{"compound": "bilayer GeP2S6", "method": "r2SCAN+rVV10", "remark": "this method failed a lab check: work of separation", "ideal work of separation [J m-2]": 0.264}